Simulation summary

## YH$_{2}$ (111) [Fm$\bar{3}$m]/ZrO$_{2}$ (111) [Fm$\bar{3}$m] interface
r2SCAN+rVV10 results
shortest distance across: 2.20 Å
interface dipole: -0.560 eV

## I4/mmm In(110) on Fm-3m RbBr(100)
r2SCAN+rVV10 results
shortest distance across: 4.14 Å
interface dipole: 0.635 eV

## Ni$_{3}$Sn$_{4}$ (100) [C2/m]/AlN (10$\bar{1}$0) [P6$_{3}$mc] interface
r2SCAN+rVV10 results
shortest distance across: 1.89 Å

## NiGe (001) [Pnma]/CdS (110) [F$\bar{4}$3m] interface
r2SCAN+rVV10 results
shortest distance across: 2.29 Å
interface dipole: -0.43 eV

## Pbam Y4C5(010) on Pnma SrY2O4(100)
r2SCAN+rVV10 results
shortest distance across: 2.15 Å
interface dipole: 1.58 eV

## ZrPtGe (100) [Pnma]/SiO$_{2}$ (001) [P4$_{1}$2$_{1}$2] interface
r2SCAN+rVV10 results
shortest distance across: 1.96 Å

## W (110) [Im$\bar{3}$m]/SnSe (010) [Cmcm] interface
r2SCAN+rVV10 results
shortest distance across: 2.51 Å
interface dipole: 0.65 eV

## Ga (001) [Cmce]/BaF$_{2}$ (111) [Fm$\bar{3}$m] interface
r2SCAN+rVV10 results
shortest distance across: 2.21 Å
interface dipole: 1.67 eV

## TaAs (103) [I4$_{1}$md]/Cu$_{2}$SiSe$_{3}$ (010) [Cc] interface
r2SCAN+rVV10 results
shortest distance across: 2.32 Å
interface dipole: -0.130 eV

## Co (111) [Fm$\bar{3}$m]/In$_{2}$Ge$_{2}$O$_{7}$ (010) [C2/m] interface
r2SCAN+rVV10 results
shortest distance across: 2.11 Å
interface dipole: 0.32 eV

## P3221 SiO2(10-10) on Pcca BiGaO3(100), fit 2
r2SCAN+rVV10 results
shortest distance across: 1.63 Å